Calculated properties

rVV10 gives Cd2HgS2Se in #1 a formation energy of -0.45 eV per atom.
PET-OMAD-S+D3(BJ) (machine-learned potential) predicts that Na2InGaH4 in Amm2 has a formation energy of -0.10 eV per atom.
HSE06 predicts that TaV in #65 (remark: doubtful: it includes the strain energy of another functional's geometry) has a formation energy of 0.10 eV per atom.
r²SCAN gives AuCu3Zr4 in #25 a formation energy of -0.23 eV per atom.